Computed values

Compound  Space group  Case  Functional  Result
CdI2-type cobalt bromide  -  -  r2SCANh  rigidity modulus μ of the isotropic aggregate 9.78 GPa; polycrystalline elastic modulus E 24.6 GPa; Poisson's ratio of a randomly oriented polycrystal 0.259; c11 68.3 GPa; c12 23.2 GPa; c13 3.8 GPa
GaScZn₃O₆  R3m  at a temperature of 600 K  r2SCAN  frequency at 50% cumulative lattice thermal conductivity for 100 nm grains 100 cm⁻¹; frequency at 90% cumulative lattice thermal conductivity for 100 nm grains 239 cm⁻¹